Calculated properties

According to r2SCAN+rVV10, BiInS [#62] has a volume of the unit cell of 345.4 Å³ and a number of formula units Z of 4.

At the r2SCAN meta-GGA level, CaPd2GeSi [I4mm] shows a volume of the conventional unit cell of 180.0 Å³, a number of formula units Z of 2 and a volume per atom of 18.00 Å³.

At the PET-OMat-S (machine-learned potential) level, Cu3O4Sn [#156] shows a unit cell volume (Z = 1) of 108.0 Å³ and a volume per atom of 13.51 Å³.

According to r2SCAN+rVV10, N5Si2Ti2 [#164] has a unit cell volume (9 atoms) of 90.27 Å³.

At the r2SCAN meta-GGA level, B2Co3Zr [#191] shows a cell volume (6 atoms) of 60.87 Å³.

At the r2SCAN meta-GGA level, Ca4Mn3Zn [#25] shows a unit cell volume (Z = 1) of 221.6 Å³.

According to r2SCAN+rVV10, (ClOF3)2(Cl2) [P-1] has a unit cell volume (Z = 1) of 200.9 Å³.

According to EAM (force field), Fe6Co6NiPt [Amm2] has a unit cell volume of 319.8 Å³ and a number of formula units Z of 2.

According to HSE06 hybrid DFT, CaZr2O5 [Cmcm] has a unit cell volume of 469.4 Å³, a number of formula units Z of 4 and a volume per atom of 14.67 Å³.

At the DFT (PBEsol) level, CW [#198] shows a conventional cell volume (Z = 4) of 83.20 Å³.

At the CHGNet 0.3.0+D3(BJ) (machine-learned potential) level, FeNaO2 [#12] (remark: doubtful) shows a unit cell volume of 84.51 Å³, a number of atoms in the cell of 8 and a volume per atom of 10.56 Å³.

According to DFT (PBEsol), O8SiZr3 [#10] has a volume of the unit cell (Z = 1) of 138.3 Å³.

At the revPBE+D3 level, TiBr4 [Pa-3] shows a volume of the conventional unit cell of 1334 Å³ and a number of formula units Z of 8.

At the DFT (PBEsol) level, RuTi2Zn [#123] shows a conventional cell volume (Z = 1) of 58.11 Å³.

At the r2SCAN meta-GGA level, CaIn2Te4 [#97] shows a unit cell volume (14 atoms) of 485.1 Å³ and a volume per atom of 34.65 Å³.

According to MACE-MPA-0 (machine-learned potential), CaCdNi5Zn5 [P3m1] has a volume of the unit cell of 180.4 Å³ and a number of atoms in the cell of 12.

According to DFT (PBEsol), rock-salt SY [#225] has a cell volume of 162.4 Å³, a number of formula units Z of 4 and a volume per atom of 20.30 Å³.

At the HSE06 hybrid DFT level, SSe3Sr4 [#123] shows a unit cell volume of 240.3 Å³ and a number of atoms in the cell of 8.

At the DFT (PBE) level, Al4InN6Sc [#8] shows a unit cell volume (24 atoms) of 287.3 Å³ and a volume per atom of 11.97 Å³.

At the r2SCAN+rVV10 level, H4MgNa2 [#139] shows a unit-cell volume (Z = 2) of 168.6 Å³.

At the PET-OMAD-S (machine-learned potential) level, TlI-type ClTl shows a cell volume V (8 atoms) of 232.8 Å³ and a volume per atom of 29.10 Å³.

According to PET-OMAD-S+D3(BJ) (machine-learned potential), Al3N4Y [#166] has a unit cell volume (hexagonal axes) of 228.7 Å³ and a number of atoms in the cell of 24.

According to MS-B86bl, CuIr2Mg8Mn [#89] (remark: not the ground state) has a unit cell volume (Z = 1) of 226.3 Å³.

According to vdW-DF2, AlGaTe2 [#187] has a conventional cell volume (8 atoms) of 279.1 Å³.

At the r2SCAN meta-GGA level, Ni8Zr [#139] shows a conventional cell volume (Z = 2) of 208.1 Å³ and a volume per atom of 11.56 Å³.

At the DFT (PBEsol) level, InGa3B2N6 [P3m1] shows a unit cell volume of 121.7 Å³ and a number of formula units Z of 1.

At the SevenNet-l3i5 (machine-learned potential) level, As3Fe2Ti2Zr2 [#1] shows a conventional cell volume (Z = 2) of 284.7 Å³.

At the r2SCAN meta-GGA level, ZrAg2Al5 [P4mm] shows a unit cell volume of 268.8 Å³, a number of atoms in the cell of 16 and a volume per atom of 16.80 Å³.

At the PET-OMAD-S (machine-learned potential) level, Nb3CN2 [Cm] shows a unit cell volume of 130.3 Å³ and a number of formula units Z of 2.

According to PET-MAD-S 1.6 (machine-learned potential), Ti5ZnAl4 [P4/mmm] has a cell volume V of 158.8 Å³ and a number of atoms in the cell of 10.

According to HSE06 hybrid DFT, CGe2 [#119] has a unit cell volume (12 atoms) of 179.9 Å³.

At the DFT (PBEsol) level, Ba2ZrTiO6 [P4/mmm] shows a unit cell volume of 136.2 Å³ and a number of atoms in the cell of 10.